First-principles data

Q: What does r²SCAN give for triclinic Mo₂Ni₅Ir₂ [P-1]?
A: The interband ε2 (0.5 eV) is 140, the interband ε2 (0.75 eV) is 92, the interband ε2 (1 eV) is 70, the interband ε2 (1.25 eV) is 52, the interband ε2 (1.5 eV) is 44 and the interband ε2 (2 eV) is 38.

Task: estimate the SevenNet-0 (machine-learned potential) result for tetragonal Fe₂PtB₂ [P4/mbm] (remark: doubtful: it relaxed to a cell whose proportions differ from the given one's by over 8%).
Answer: lowest optical phonon at the zone centre (negative if imaginary) -68.44 cm⁻¹

Q: What does r2SCAN+D3(BJ)-ATM give for orthorhombic Ca₂MgCdO₄ [Cmmm]?
A: The volume is 12.4 Å³/atom.

Q: What does r2SCAN+U give for tetragonal NiInTeO₆ [P4₂nm]?
A: The shear modulus is 44.2 GPa, the Young's modulus is 122 GPa, the Poisson ratio is 0.38, the density is 6.45 g/cm³, the hydrostatic bulk modulus is 163 GPa and the universal anisotropy index is 5.6.

Task: estimate the r²SCAN result for monoclinic KMg₆(P₃O₁₀)(P₂O₇)₂ [P2₁/m].
Answer: mean electron effective mass 0.49 m_e

Task: estimate the GGA-PBEsol result for zinc on the tantalum site (6-fold site) in tetragonal Ta₃B₂ [P4/mbm] (site fraction 1/18).
Answer: density of states within about 0.4 eV of the Fermi level 0.327 states/eV per atom

Task: estimate the r2SCAN + SOC result for free carriers (electrons) in orthorhombic CuScHfSe₄ [Imma] (remark: The undoped crystal's own electrons and holes change the coefficient by 10 μV/K or more up to 10¹⁹ per cm³ at 300 K, up to 10¹⁹ at 600 K and up to 10²⁰ at 900 K, and the second set's often at heavier doping and lower temperature too. Those values hang on the gap, and on giving electrons and holes the same relaxation time. r2SCAN usually makes a gap too narrow. HSE06 gives these bands a gap of 0.47 eV).
Answer: Seebeck coefficient at 900 K (doping 1e+18 per cm³) -2 μV/K, Seebeck coefficient at 900 K (doping 1e+19 per cm³) -21 μV/K and Seebeck coefficient at 900 K (doping 1e+20 per cm³) -114 μV/K

Task: estimate the r2SCAN+U result for monoclinic NdCoB₅O₁₀ [P2₁/c].
Answer: shear modulus 79 GPa and Young's modulus 204 GPa